zincblende ZnSe, -0.8% biaxial strain in the (001) plane | PBE+D3 | calculated minimum direct band gap: 1.306 eV [lab value: ZnSe (F-43m): band gap 2.7 eV (p-type)]